DFT results

| Crystal | Space group | Functional | Unit cell volume (Z = 4) [Å³] |
|---|---|---|---|
| PdAl2O4 | C2/m | r²SCAN | 277.2 |